[VASP (PBEsol with hybrid band edges)] Ge, doped with 10^18.1 cm⁻³ Al, grown at 650 °C with 10^−1 bar of hydrogen, annealed at 300 °C (remark: in holes, at the solubility limit): log₁₀(doping limit/cm⁻³) = 20.16
[HSE with exchange set by host (25% Si, 33% Ge)] germanium (dopant: gallium, concentration: 10^19.75 atoms/cm³, growth temperature: 900 °C) (remark: in holes, at the solubility limit): log₁₀(doping limit/cm⁻³) = 20.72
[our DFT code (r2SCAN)] 4H-SiC sample with 10^18.34 aluminum impurity atoms per cubic centimeter, grown at an anion share of 1 and a temperature of 1500 °C (remark: in holes, at the solubility limit): log₁₀(doping limit/cm⁻³) = 19.29
[VASP (PBEsol with hybrid band edges)] silicon (dopant: gallium, concentration: 10^20.3 atoms/cm³, growth temperature: 1200 °C) (remark: in holes, at the solubility limit): log₁₀(doping limit/cm⁻³) = 20.04
[VASP (PBEsol with hybrid band edges)] Ta-doped WSe2 (10^18 cm⁻³) grown at 600 °C with an anion share of 0.1 (remark: in holes, at the solubility limit): log₁₀(doping limit/cm⁻³) = 19.91
[our DFT code (r2SCAN)] N-doped Cu2O (10^18 cm⁻³) grown at 950 °C with an anion share of 1 (remark: in holes, at the solubility limit): log₁₀(doping limit/cm⁻³) = 20.35
[VASP (PBEsol)] ZnTe with dopant densities of 10^17 cm⁻³ for Sb and 10^17.5 cm⁻³ for S after growth at 900 °C with anion share 0.1 (remark: in holes, at the solubility limit): log₁₀(doping limit/cm⁻³) = 19.87
[VASP (PBEsol)] GaSb, doped with 10^16.1 cm⁻³ Zn, grown at 700 °C with anion share 0.75 and 10^−1 bar of hydrogen, annealed at 400 °C (remark: in holes, at the solubility limit): log₁₀(doping limit/cm⁻³) = 20.75